DFT results

(101̄1)-oriented hexagonal tantalum diboride surface, 8.3 Å film; v2-sregTM; DOS within ~0.2 eV of E_F: 0.220 states/eV per atom